Computed values

AgGaCl4 (space group C2/m) by PBE+D3(BJ) -> unit cell volume (Z = 2) 276.0 Å³
Te4S5 (space group C2) by r2SCAN+rVV10 -> unit cell volume 509.6 Å³, number of atoms in the cell 18
Ga3PAs2 (space group Cc) by GFN1-xTB (tight binding) -> unit cell volume (Z = 4) 563.3 Å³
ZrTiTa2Mo6 (space group No. 38) by r2SCAN -> unit cell volume 333.0 Å³, number of atoms in the cell 20
LiMgH3 (space group No. 148) by r2SCAN -> unit cell volume (hexagonal axes) 287.7 Å³, number of atoms in the cell 30, volume per atom 9.590 Å³
BaSnSb2S6 (space group No. 163) by r2SCAN -> unit cell volume (Z = 2) 545.0 Å³
Sr6SnPbO2 (space group Fm-3m) by SevenNet-0 (machine-learned potential) -> unit cell volume (40 atoms) 1126 Å³, volume per atom 28.15 Å³
Ag2Cr2SnS6 (space group No. 12) by r2SCAN -> unit cell volume 491.4 Å³, number of atoms in the cell 22
AgPt3Au2 (space group No. 5) by EAM (force field) -> unit cell volume (Z = 2) 187.4 Å³
Cs3RbH4Se4 (space group P1) by MACE-MPA-0 (machine-learned potential) (remark: doubtful: it relaxed to a cell whose proportions differ from the given one's by over 8%) -> unit cell volume (12 atoms) 386.4 Å³
Sc4RuCu2Ga (space group R-3m) by PET-OMAD-S (machine-learned potential) -> unit cell volume (hexagonal axes, 24 atoms) 403.1 Å³
BaTaO3 (space group No. 221) by PET-OMAD-S (machine-learned potential) -> unit cell volume (5 atoms) 67.65 Å³
PIN (Pb2InNbO6) (space group No. 8) by HSE06 -> unit cell volume (20 atoms) 287.4 Å³, volume per atom 14.37 Å³
BiSO (space group No. 139) by r2SCAN -> unit cell volume 226.8 Å³, number of atoms in the cell 12, volume per atom 18.90 Å³
β-manganese(II) pyrovanadate by PBEsol -> unit cell volume 265.2 Å³, number of formula units Z 2
CuAu-ordered Ga2PAs (space group P-4m2) by rev-vdW-DF2 -> unit cell volume 88.61 Å³, number of atoms in the cell 4
HfRh (space group No. 11) by r2SCAN -> unit cell volume (4 atoms) 70.11 Å³, volume per atom 17.53 Å³
B2 nickel monoaluminide (space group No. 221) by EAM (force field) -> unit cell volume (Z = 1) 22.71 Å³
Hf2TiInC (space group No. 123) by SCAN -> unit cell volume (5 atoms) 84.56 Å³
MoGe2C3 (space group P3m1) by WC -> unit cell volume (6 atoms) 73.74 Å³
rock-salt ZrO (space group Fm-3m) by PBE -> unit cell volume 97.12 Å³, number of atoms in the cell 8
Zn2HgSTe2 (space group No. 44) by MACE-MPA-0 (machine-learned potential) -> unit cell volume (12 atoms) 344.5 Å³
Ca3LaFe4C4 (space group I4mm) by HSE06 -> unit cell volume 392.8 Å³, number of formula units Z 2, volume per atom 16.37 Å³
Sn3Si5 (space group P-43m) by PBEsol -> unit cell volume 200.1 Å³, number of formula units Z 1
RhPdIn2 (space group No. 225) by r2SCAN -> unit cell volume (Z = 4) 271.0 Å³
CaY2As2 (space group No. 127) by PET-OMAD-S (machine-learned potential) -> unit cell volume 236.1 Å³, number of atoms in the cell 10, volume per atom 23.61 Å³
TiNb2 (space group No. 63) by HISS -> unit cell volume 210.7 Å³, number of atoms in the cell 12
Nb7In2C6 (space group P-3m1) by r2SCAN -> unit cell volume 199.7 Å³, number of formula units Z 1
CoP2 (space group P21/c) by r2SCANh -> unit cell volume (Z = 4) 153.2 Å³
Magnéli phase V5O9 (space group P-1) by r2SCAN -> unit cell volume (28 atoms) 279.2 Å³, volume per atom 9.970 Å³
Ca2TiO4 (space group I4/mmm) by r2SCAN+rVV10 -> unit cell volume 171.9 Å³, number of formula units Z 2
Nb4AsP3 (space group No. 5) by PET-MAD-S 1.6 (machine-learned potential) -> unit cell volume (16 atoms) 262.1 Å³, volume per atom 16.38 Å³